First-principles data

compound & symmetry & method & result \\
\hline
NaRh2Sb2 & I4/mmm & DFT-r2SCAN & cell volume V (Z = 2) 223.0 Å³ \\
calcium gold silicide CaAu₂Si & R3̄m, rhombohedral & PET-MAD-S 1.6 (machine-learned potential) & cell volume V (hexagonal axes, Z = 3) 251.4 Å³; volume per atom 20.95 Å³ \\
Cu2ZnSiSSe3 & Cm & DFT-HSE06 & cell volume V (16 atoms) 330.2 Å³ \\
Pd8Ag & I4/mmm & GFN1-xTB (tight binding) & cell volume V (18 atoms) 291.3 Å³ \\
Mg5HgSTe5 & Cm & DFT-PBEsol & cell volume V 755.6 Å³; number of formula units Z 2 \\
Zr₃Ta₃Si₂Ge & P6̄2m, hexagonal & DFT-r2SCAN & cell volume V 163.1 Å³; number of formula units Z 1 \\
Ag2Si & P4/nmm & DFT-PBEsol & cell volume V 100.6 Å³; number of atoms in the cell 6; volume per atom 16.76 Å³ \\
Nb₄CoAl₇ intermetallic & P3̄m1, trigonal & DFT-r2SCAN & cell volume V 183.2 Å³; number of atoms in the cell 12 \\
lead(II) sulfide & Amm2, orthorhombic & DFT-PBEsol & cell volume V 344.3 Å³; number of atoms in the cell 12 \\
CdI2-type vanadium ditelluride & - & PBE+D3(BJ) & cell volume V 70.27 Å³; number of atoms in the cell 3 \\
NiMn₁₂Cl₂₁F₅ & P1, triclinic & r2SCAN+U+rVV10 & cell volume V 829.9 Å³; number of formula units Z 1 \\
Ta₂Pt₃ intermetallic & I4/mmm, tetragonal & PET-OMat-S (machine-learned potential) & cell volume V (10 atoms) 167.9 Å³; volume per atom 16.79 Å³ \\
NiIn₂ intermetallic & I4/mcm, tetragonal & DFT-r2SCAN & cell volume V 222.2 Å³; number of atoms in the cell 12 \\
molybdenum chromium carbide Mo₂Cr₃C₂ & C2/m, monoclinic & DFT-r2SCAN & cell volume V 146.1 Å³; number of formula units Z 2 \\
ZrGeO4 & P4/nbm & DFT-HSE06 & cell volume V (12 atoms) 122.9 Å³; volume per atom 10.24 Å³ \\
CaSnF6 & R-3 & r2SCAN+rVV10 & cell volume V (hexagonal axes) 359.0 Å³; number of atoms in the cell 24 \\